| compound | symmetry | case | method | Seebeck coefficient at 300 K and a carrier concentration of 1e+18 cm⁻³ [μV K⁻¹] | Seebeck coefficient at 300 K and a carrier concentration of 1e+19 cm⁻³ [μV K⁻¹] | Seebeck coefficient at 300 K and a carrier concentration of 1e+20 cm⁻³ [μV K⁻¹] | Seebeck coefficient at 300 K and a carrier concentration of 1e+21 cm⁻³ [μV K⁻¹] |
|---|---|---|---|---|---|---|---|
| ordered Sn0.75Ge0.25O2 | Immm, #71 | holes | HSE06 with spin–orbit coupling | 543 | 346 | 163 | 48 |